- HgInSeCl (space group P3m1, no. 156): r²SCAN+rVV10 average QTAIM atomic volume of Hg 40.0 Å^3, average QTAIM atomic volume of In 19.9 Å^3, average QTAIM atomic volume of Se 32.2 Å^3, average QTAIM atomic volume of Cl 34.2 Å^3
- K$_{4}$PbF$_{6}$ (space group R$\bar{3}$c, no. 167): r2SCAN average QTAIM atomic volume of K 20.1 Å^3, average QTAIM atomic volume of Pb 19.7 Å^3, average QTAIM atomic volume of F 18.0 Å^3
- Ca6PtAu (space group Amm2): r2SCAN average QTAIM atomic volume of Ca 23.1 Å^3, average QTAIM atomic volume of Pt 56.9 Å^3, average QTAIM atomic volume of Au 59.4 Å^3
- Mg$_{3}$Ga$_{2}$ (space group Immm, no. 71): r2SCAN average QTAIM atomic volume of Mg 7.8 Å^3, average QTAIM atomic volume of Ga 38.4 Å^3